Simulation summary

stibnite Sb2S3 (space group Pnma, no. 62) was studied in r2SCAN-L, where its volume of the conventional unit cell equals 520.0 Å³, its number of formula units Z equals 4 and its volume per atom equals 26.00 Å³.

pyrite TiO2 was studied in vdW-DF3-opt2, where its unit cell volume equals 115.0 Å³, its number of atoms in the cell equals 12 and its volume per atom equals 9.584 Å³.

SrSi2-type BaSi2 was studied in DFT (PBEsol), where its unit cell volume (Z = 4) equals 295.6 Å³ and its volume per atom equals 24.64 Å³.

Within r2SCAN meta-GGA, Fe3Ga2Si4 (space group Cmcm, no. 63) is found to have a volume of the unit cell of 441.4 Å³ and a number of atoms in the cell of 36.

spinel MgV2O4 (space group Fd-3m) was studied in r2SCAN+rVV10, where its cell volume (Z = 8) equals 583.0 Å³ and its volume per atom equals 10.41 Å³.

Within PET-OMat-S (machine-learned potential), ordered W0.1Mo0.9 (space group P4/mmm, no. 123) is found to have a cell volume V (10 atoms) of 158.3 Å³.

Within DFT (PBEsol), Al2PAs (space group Cc) is found to have a cell volume of 692.7 Å³, a number of formula units Z of 8 and a volume per atom of 21.65 Å³.

Within r2SCAN+rVV10, SrZnBi2 (space group I4/mmm, no. 139) is found to have a unit cell volume of 468.2 Å³, a number of atoms in the cell of 16 and a volume per atom of 29.26 Å³.